Within r2SCAN meta-GGA, tetragonal NiPtSc2 in P4/mmm (remark: metallic, and in good metals electrons carry most of the heat) is found to have a ratio of bulk modulus to shear modulus of 2.81, a longitudinal sound velocity of 4.82 km s⁻¹, a shear wave velocity of 2.37 km s⁻¹, a Debye velocity of 2.66 km s⁻¹, a Debye temperature of 309 K and a minimum lattice thermal conductivity of 0.81 W m⁻¹ K⁻¹. Within r2SCAN meta-GGA, rhombohedral AgAu4Mg2Sr in R-3m (remark: metallic, and in good metals electrons carry most of the heat) is found to have a ratio of bulk modulus to shear modulus of 3.46, a longitudinal sound velocity of 2.94 km s⁻¹, a shear wave velocity of 1.34 km s⁻¹, a Debye velocity of 1.51 km s⁻¹, a Debye temperature of 162 K and a minimum lattice thermal conductivity of 0.41 W m⁻¹ K⁻¹.